NiCr2O4 (space group Fd-3m, No. 227)
functional: rVV10
cell volume V: 584.1 Å³
number of atoms in the cell: 56

Li2CaAs2 (space group I4/mmm, No. 139)
functional: r2SCAN
cell volume: 191.0 Å³
number of formula units Z: 2